Simulation summary

r2SCAN+rVV10 run on maslovite (BiPtTe), (210) face, terminated by half a plane of Pt over BiTe finished: outer atoms move out from slab middle (Pt) = -1.20 Å
DFT (r2SCAN) run on Sc5Co4Ni(110) slab (space group P4/mmm, no. 123), terminated by Sc5Co4Ni over Sc5Co4Ni finished: outer atoms move out from slab middle (Sc) = -0.01 Å, outer atoms move out from slab middle (Co) = -0.14 Å, outer atoms move out from slab middle (Ni) = -0.23 Å
DFT (r2SCAN) run on potassium chlorate(100) slab (space group Pnma, no. 62), terminated by 2 O over K finished: outer atoms move out from slab middle (O) = 0.02 Å
DFT (r2SCAN) run on barite (barium sulfate), (100) face, terminated by O (out of 3 O) over S, 2 O (out of 3 O), BaO, BaO and 3 O finished: outer atoms move out from slab middle (O) = -0.31 Å
DFT (r2SCAN) run on Hf2Co3Si4(100) slab (space group Pbcn, no. 60), terminated by half a plane of Co over Si finished: outer atoms move out from slab middle (Co) = -0.23 Å
r2SCAN+rVV10 run on Rb2Se3(010) slab (space group Cmc2_1, no. 36), terminated by Rb over Rb and 2 Se finished: outer atoms move out from slab middle (Rb) = -0.17 Å
DFT (r2SCAN) run on Y4CN(110) slab (space group Imma, no. 74), terminated by Y4CN over Y4CN finished: outer atoms move out from slab middle (Y) = -0.06 Å, outer atoms move out from slab middle (N) = -0.20 Å, outer atoms move out from slab middle (C) = -0.15 Å
r2SCAN+U run on hübnerite (manganese tungstate), (110) face, terminated by O over O finished: outer atoms move out from slab middle (O) = 0.10 Å
DFT (r2SCAN) run on InOF (space group Fddd), (011) surface, ending in half a plane of F over O finished: outer atoms move out from slab middle (F) = -0.24 Å
DFT (r2SCAN) run on NdAu2Ge2(101) slab (space group I4/mmm, no. 139), terminated by half a plane of Nd over Au finished: outer atoms move out from slab middle (Nd) = -0.46 Å
DFT (r2SCAN) run on pyrite-type ruthenium disulfide(110) slab, terminated by S over Ru2S2 finished: outer atoms move out from slab middle (S) = -0.15 Å
DFT (r2SCAN) run on Ca2Pd2Si(100) slab (space group Fdd2, no. 43), terminated by half a plane of Si over Ca finished: outer atoms move out from slab middle (Si) = -0.42 Å